Crystal; Symmetry; Method; Remark; Result
Ca2Cd3; P4/mbm; PBE; -; "conventional cell volume 284.5 Å³; number of formula units Z 2; volume per atom 28.45 Å³"
cubic InSe8Ta4; No. 216; r2SCAN; -; conventional cell volume (52 atoms) 1184 Å³
Ca6Al2O; C2/m; MACE-MPA-0 (machine-learned potential); -; "conventional cell volume 487.3 Å³; number of atoms in the cell 18"
CInSc2 MAX phase; -; r2SCAN+rVV10; -; "conventional cell volume 147.0 Å³; number of formula units Z 2; volume per atom 18.38 Å³"
orthorhombic yttrium metaborate; No. 72; r2SCAN+SOC; -; "conventional cell volume 391.7 Å³; number of formula units Z 4"
monoclinic Co3Fe5Pd2; No. 12; r2SCAN; -; "conventional cell volume 248.3 Å³; number of formula units Z 2"
orthorhombic Al4N2PSb; No. 38; PBEsol; -; "conventional cell volume 256.7 Å³; number of formula units Z 2"
cubic In2LiPt; No. 225; MACE-MPA-0 (machine-learned potential); -; "conventional cell volume (16 atoms) 289.3 Å³; volume per atom 18.08 Å³"
WAs2Te2; R3m; r2SCAN+rVV10; -; "conventional cell volume (hexagonal axes) 384.1 Å³; number of formula units Z 3; volume per atom 25.61 Å³"
cubic AlGe3Ru4; No. 229; LAK; -; "conventional cell volume 222.2 Å³; number of atoms in the cell 16; volume per atom 13.89 Å³"
SnGeO4; R-3m; r2SCAN; -; "conventional cell volume (hexagonal axes) 883.9 Å³; number of formula units Z 6; volume per atom 24.55 Å³"
monoclinic yttrium carbonate; No. 5; r2SCAN; -; conventional cell volume (28 atoms) 324.2 Å³
hexagonal LiSbSr; No. 187; PBEsol+D3; -; "conventional cell volume (3 atoms) 82.56 Å³; volume per atom 27.52 Å³"
Pd2Mn2PtNi2; Amm2; r2SCAN; not the ground state; conventional cell volume (Z = 4) 382.7 Å³
Na2PtSi; I4/mmm; r2SCAN+rVV10; -; "conventional cell volume (16 atoms) 534.1 Å³; volume per atom 33.38 Å³"
Rb2FeO3; C2/c; r2SCAN+U; -; "conventional cell volume (24 atoms) 406.6 Å³; volume per atom 16.94 Å³"
triclinic Ba4Br2ClGe2IN4; No. 1; HSE06; -; "conventional cell volume 407.4 Å³; number of atoms in the cell 14"
trigonal Ga6N5P; No. 157; r2SCAN; -; conventional cell volume (12 atoms) 151.3 Å³
Cu2ScAlO4; P2/m; PBE; -; "conventional cell volume 93.34 Å³; number of atoms in the cell 8; volume per atom 11.67 Å³"
tetragonal MgRb2SiTe4; No. 121; PBEsol; -; conventional cell volume (16 atoms) 539.0 Å³
cubic AuBiCa; -; r2SCAN; -; conventional cell volume (Z = 4) 329.8 Å³
orthorhombic BSiTi; No. 47; r2SCAN; -; "conventional cell volume 133.8 Å³; number of formula units Z 4"
monoclinic MgO6Sn5; No. 8; PBE+D3(BJ); -; "conventional cell volume 413.8 Å³; number of atoms in the cell 24"
cubic CuTeTl; No. 198; r2SCAN; -; "conventional cell volume 334.0 Å³; number of atoms in the cell 12"